DFT results

gamma-TiCu [P4/nmm], -3% biaxial strain in the (110) plane / PBEsol+DMFT / electronic heat capacity coefficient γ 3.050 mJ/(mol K²); vs lab value: unstrained Cu0.5Ti0.5 (alloy, amorphous): Sommerfeld coefficient = 4.24 mJ/(mol K²) (melt-spun ribbon, pulse calorimetry)
Pt3Ni [P4/mmm], +0.8% uniaxial strain along [001] / PBEsol+DMFT / electronic heat capacity coefficient γ 21.568 mJ/(mol K²)
monoclinic Y2Zn2Ga [C2/m] / DFT-r2SCAN / energy above hull 53 meV/atom / cohesive energy 3.33 eV/atom / states at Fermi level 0.69 per eV per atom / unenhanced Sommerfeld coefficient 8.10 mJ/(mol K²) / density 5.89 g/cm³
rhombohedral titanium(IV) sulphate (Ti(SO4)2) [R3] / DFT-r2SCAN / isochoric heat capacity (50 K) 32 J/(mol K) / isochoric heat capacity (100 K) 75 J/(mol K) / isochoric heat capacity (200 K) 134 J/(mol K) / isochoric heat capacity (298 K) 174 J/(mol K) / isochoric heat capacity (600 K) 233 J/(mol K) / isochoric heat capacity (1000 K) 257 J/(mol K)
monoclinic copper thiogallate (CuGaS2) [Cc] / PET-OMAD-S (machine-learned potential) / lowest optical phonon at the zone centre (negative if imaginary) 79.04 cm⁻¹ / mean linear thermal expansion coefficient at 300 K 7.994 10⁻⁶/K / mean Grüneisen parameter at 300 K 0.981 / heat capacity at constant pressure at 300 K 90.40 J/(mol K) / entropy at 298.15 K 119.16 J/(mol K); vs lab value: CuGaS2 (I-42d): linear thermal expansion coefficient = 7.7 10⁻⁶/K, heat capacity = 89.2 J/(mol K) (single crystal)
trigonal Fe3Ti2Si [P-3m1] / DFT-PBEsol / mean linear thermal expansion coefficient at 300 K 6.912 10⁻⁶/K / mean Grüneisen parameter at 300 K 1.585 / heat capacity at constant pressure at 300 K 130.44 J/(mol K)
tetragonal Na6CeO5 [I4mm] / DFT-r2SCAN / isochoric heat capacity (50 K) 47 J/(mol K) / isochoric heat capacity (100 K) 134 J/(mol K) / isochoric heat capacity (200 K) 227 J/(mol K) / isochoric heat capacity (298 K) 262 J/(mol K) / isochoric heat capacity (600 K) 289 J/(mol K) / isochoric heat capacity (1000 K) 295 J/(mol K)
monoclinic copper chromium thiophosphate (CuCrP2S6) [P2_1/c] / r²SCAN+rVV10 / isochoric heat capacity (50 K) 44 J/(mol K) / isochoric heat capacity (100 K) 106 J/(mol K) / isochoric heat capacity (200 K) 179 J/(mol K) / isochoric heat capacity (298 K) 210 J/(mol K) / isochoric heat capacity (600 K) 238 J/(mol K) / isochoric heat capacity (1000 K) 245 J/(mol K)
monoclinic Sr3Ni8B8 [C2/m] / PBEsol+DMFT at 600 K with a fixed double counting / magnetic ions' share of the states at the poorer edge of the gap by DMFT, taken as 0 if there is no gap or a wide band sets it 0.00 % / electronic heat capacity coefficient by DMFT 17 mJ/(mol K²)
hexagonal CaAuAs [P6_3mc] / DFT-PBEsol / lowest optical phonon at the zone centre (negative if imaginary) 50.38 cm⁻¹ / mean linear thermal expansion coefficient at 300 K 17.73 10⁻⁶/K / thermal expansion coefficient across the c axis at 300 K 11.76 10⁻⁶/K / thermal expansion coefficient along the c axis at 300 K 29.68 10⁻⁶/K / mean Grüneisen parameter at 300 K 1.567 / heat capacity at constant pressure at 300 K 73.95 J/(mol K)
tetragonal Hf3Ru2Fe [P4/mmm], at 12 GPa / PBEsol+DMFT / electronic heat capacity coefficient γ 6.546 mJ/(mol K²)
YAuGa5 [P4/mmm] / DFT-r2SCAN / energy above hull 93 meV/atom / cohesive energy 3.45 eV/atom / states at Fermi level 0.32 per eV per atom / unenhanced Sommerfeld coefficient 5.32 mJ/(mol K²) / density 7.83 g/cm³ / formation energy with spin-orbit coupling -0.359 eV/atom
TaNb4C5 [Immm] / DFT-r2SCAN / energy above hull 12 meV/atom / cohesive energy 7.82 eV/atom / states at Fermi level 0.35 per eV per atom / unenhanced Sommerfeld coefficient 8.1 mJ/(mol K²) / density 9.06 g/cm³ / formation energy with spin-orbit coupling -0.647 eV/atom
1T-vanadium(IV) selenide (VSe2) / PBEsol+DMFT / electronic heat capacity coefficient γ 11.913 mJ/(mol K²)
Ir8Rh, (100) film, about 8 Å thick ({110} on the underlying cubic axes) / PBEsol+DMFT / electronic heat capacity coefficient γ 20.988 mJ/(mol K²)
monoclinic PdTe5 [P2/m] / PBEsol+DMFT / electronic heat capacity coefficient γ 5.952 mJ/(mol K²)
La2Ir3NiP4 [P-4m2], +1.2% shear strain between [110] and [001] / PBEsol+DMFT / electronic heat capacity coefficient γ 13.99 mJ/(mol K²)
orthorhombic PaIrSi2 [Cmcm] / DFT-r2SCAN / energy above hull 0.0 meV/atom / cohesive energy 6.61 eV/atom / states at Fermi level 0.68 per eV per atom / unenhanced Sommerfeld coefficient 6.40 mJ/(mol K²) / density 11.27 g/cm³ / formation energy with spin-orbit coupling -0.920 eV/atom
tetragonal IrCuAu [P4/nmm] / DFT-r2SCAN / energy above hull 63 meV/atom / cohesive energy 4.79 eV/atom / states at Fermi level 0.37 per eV per atom / unenhanced Sommerfeld coefficient 2.58 mJ/(mol K²) / density 17.29 g/cm³ / formation energy with spin-orbit coupling 0.019 eV/atom
tetragonal CdPbP2 [I-42d] / PET-OMAD-S (machine-learned potential) / lowest optical phonon at the zone centre (negative if imaginary) 49.15 cm⁻¹ / mean linear thermal expansion coefficient at 300 K 2.866 10⁻⁶/K / mean Grüneisen parameter at 300 K 0.326 / heat capacity at constant pressure at 300 K 92.52 J/(mol K) / entropy at 298.15 K 146.84 J/(mol K)
orthorhombic BaSn2Bi3 [Pmmn] / r²SCAN+rVV10 / energy above hull 116 meV/atom / cohesive energy 3.09 eV/atom / states at Fermi level 0.34 per eV per atom / unenhanced Sommerfeld coefficient 4.80 mJ/(mol K²) / density 8.04 g/cm³ / formation energy with spin-orbit coupling -0.293 eV/atom
monoclinic CuScSeS [C2/m] / DFT-r2SCAN / isochoric heat capacity (50 K) 26.0 J/(mol K) / isochoric heat capacity (100 K) 59.2 J/(mol K) / isochoric heat capacity (200 K) 85.2 J/(mol K) / isochoric heat capacity (298 K) 92.8 J/(mol K) / isochoric heat capacity (600 K) 98.0 J/(mol K) / isochoric heat capacity (1000 K) 99.2 J/(mol K)
BaCuMgF7 [P21/c] / DFT-r2SCAN / vibrational entropy (50 K) 17 J/(mol K) / vibrational entropy (100 K) 62 J/(mol K) / vibrational entropy (200 K) 158 J/(mol K) / vibrational entropy (298 K) 235 J/(mol K) / vibrational entropy (600 K) 394 J/(mol K) / vibrational entropy (1000 K) 517 J/(mol K)
triclinic ordered Ag2Ga0.5Al0.5 [P-1] / DFT-r2SCAN / energy above hull 48 meV/atom / cohesive energy 2.99 eV/atom / states at Fermi level 0.25 per eV per atom / unenhanced Sommerfeld coefficient 1.77 mJ/(mol K²) / density 8.76 g/cm³